Simulation summary

When Nb4Sn3 (space group I4/mmm) is calculated with DFT (PBEsol), the cell volume V (Z = 2) is 268.0 Å³ and the volume per atom is 19.14 Å³.
When Ge4Si (space group R-3m) is calculated with DFT (r2SCAN), the conventional cell volume (hexagonal axes) is 666.2 Å³ and the number of formula units Z is 6.
When ordered Cd0.5Zn0.5Se0.75Te0.25 (space group C2) is calculated with Stillinger-Weber (force field), the conventional cell volume is 425.5 Å³ and the number of atoms in the cell is 16.
We ran hybrid DFT (HSE06) on GaRu8 (space group I4/mmm) and found that its conventional cell volume (18 atoms) is 242.0 Å³.
We ran DFT (r2SCAN) on In4N5Sc (space group Cmc2_1) and found that its volume of the conventional unit cell is 613.2 Å³ and its number of formula units Z is 4.
When Ba2NbO6Pb (space group P4/mmm) is calculated with vdW-DF-C09, the volume of the conventional unit cell (10 atoms) is 154.6 Å³ and the volume per atom is 15.46 Å³.
We ran DFT (PBEsol) on Ba2O6PbTi (space group P4/mmm) and found that its volume of the conventional unit cell (Z = 1) is 142.0 Å³ and its volume per atom is 14.20 Å³.
We ran MACE-MPA-0 (machine-learned potential) on Ti3Ru2Fe (space group P4/mmm) and found that its cell volume (6 atoms) is 84.50 Å³ and its volume per atom is 14.08 Å³.
When Na3NpS4 (space group P2/c) is calculated with DFT (r2SCAN), the unit cell volume (16 atoms) is 362.2 Å³.
We ran SevenNet-0 (machine-learned potential) on Sr2SeSO2 (space group R3m) and found that its cell volume V (hexagonal axes, 18 atoms) is 414.4 Å³.
When iridium(IV) oxide (IrO2) (space group P4_2/mnm) is calculated with DFT (PBE), the conventional cell volume is 65.30 Å³, the number of atoms in the cell is 6 and the volume per atom is 10.88 Å³.
We ran DFT (r2SCAN) on C4Ge3Si3 (space group Imm2) and found that its cell volume is 282.3 Å³ and its number of formula units Z is 2.
When BaGeN2 (space group P4/nmm) is calculated with DFT (PBEsol), the conventional cell volume is 121.3 Å³ and the number of formula units Z is 2.
When cadmium(II) telluride (CdTe) is calculated with PET-OMAD-S (machine-learned potential), the unit cell volume is 274.1 Å³ and the number of atoms in the cell is 8.
When ordered Cd0.25Zn0.75Se0.5S0.25Te0.25 (space group Cm) is calculated with DFT (PBEsol), the volume of the unit cell is 387.5 Å³ and the number of atoms in the cell is 16.
We ran SevenNet-l3i5 (machine-learned potential) on ordered CrHf0.5Zr0.5N2 (space group Cmmm) and found that its unit-cell volume (16 atoms) is 172.0 Å³.
We ran mBEEF on Ir5Ta (space group Cmmm) and found that its cell volume is 168.9 Å³ and its number of formula units Z is 2.
When BiMnO3 (space group Cc) is calculated with r2SCAN+U+rVV10, the cell volume V is 244.6 Å³ and the number of atoms in the cell is 20.
When Au12CrMo2 (space group I4/m) is calculated with DFT (PBEsol), the unit cell volume is 496.8 Å³ and the number of atoms in the cell is 30.
When CGe2Si (space group P3m1) is calculated with DFT (r2SCAN), the volume of the unit cell (Z = 1) is 66.02 Å³.
We ran DFT (r2SCAN) on CaLaO6Re (space group Aea2) and found that its volume of the conventional unit cell (36 atoms) is 554.8 Å³.
We ran MACE-MPA-0 (machine-learned potential) on InLu2OZr (space group P4/mmm) and found that its cell volume V is 100.4 Å³ and its number of formula units Z is 1.
We ran DFT (PBEsol) on Cu4BP (space group P4/mmm) and found that its unit cell volume (Z = 1) is 70.29 Å³ and its volume per atom is 11.72 Å³.
We ran DFT (PBEsol) on As3Ga2In3P2 (space group R3m) and found that its volume of the conventional unit cell (hexagonal axes) is 746.0 Å³ and its number of formula units Z is 3.